DFT results

| compound | space group | method | result |
|---|---|---|---|
| Ti3Co2Zn | P4/mmm | r2SCAN | mean Bader atomic volume of titanium 10.6 Å³; mean Bader atomic volume of cobalt 17.2 Å³; mean Bader atomic volume of zinc 17.9 Å³ |
| MoCr5Si2 | P-4m2 | r2SCAN | mean Bader atomic volume of molybdenum 14.6 Å³; mean Bader atomic volume of chromium 10.7 Å³; mean Bader atomic volume of silicon 14.7 Å³ |
| Sc12Ni5Sb | Immm | r2SCAN | mean Bader atomic volume of scandium 15.1 Å³; mean Bader atomic volume of nickel 26.5 Å³; mean Bader atomic volume of antimony 40.9 Å³ |
| Sc3SBr7 | P3m1 | r2SCAN+rVV10 | mean Bader atomic volume of scandium 10.3 Å³; mean Bader atomic volume of sulfur 31.5 Å³; mean Bader atomic volume of bromine 35.2 Å³ |
| K6BrCl5 | C2/m | r2SCAN+rVV10 | mean Bader atomic volume of potassium 21.4 Å³; mean Bader atomic volume of bromine 45.7 Å³; mean Bader atomic volume of chlorine 39.7 Å³ |
| RhZn2 | I41/amd | r2SCAN | mean Bader atomic volume of rhodium 17.0 Å³; mean Bader atomic volume of zinc 11.8 Å³ |
| Sc12Pt6In | Im-3 | r2SCAN | mean Bader atomic volume of scandium 14.1 Å³; mean Bader atomic volume of platinum 31.3 Å³; mean Bader atomic volume of indium 46.9 Å³ |
| La2GaAl3 | Fmmm | r2SCAN | mean Bader atomic volume of lanthanum 25.0 Å³; mean Bader atomic volume of gallium 31.9 Å³; mean Bader atomic volume of aluminum 23.2 Å³ |
| Fe2C2N3H3F5 | C2/c | r2SCAN | mean Bader atomic volume of iron 8.2 Å³; mean Bader atomic volume of carbon 8.4 Å³; mean Bader atomic volume of nitrogen 13.8 Å³; mean Bader atomic volume of hydrogen 4.1 Å³; mean Bader atomic volume of fluorine 14.5 Å³ |
| Cs2Pb(SO4)2 | R-3m | r2SCAN | mean Bader atomic volume of cesium 31.4 Å³; mean Bader atomic volume of lead 21.9 Å³; mean Bader atomic volume of sulfur 3.5 Å³; mean Bader atomic volume of oxygen 15.8 Å³ |
| Li2Sr4Si4ON8 | P4/mnc | r2SCAN | mean Bader atomic volume of lithium 2.7 Å³; mean Bader atomic volume of strontium 17.3 Å³; mean Bader atomic volume of silicon 3.1 Å³; mean Bader atomic volume of oxygen 15.4 Å³; mean Bader atomic volume of nitrogen 17.4 Å³ |
| NiCu4Au | C2/m | r2SCAN | mean Bader atomic volume of nickel 11.4 Å³; mean Bader atomic volume of copper 11.2 Å³; mean Bader atomic volume of gold 17.7 Å³ |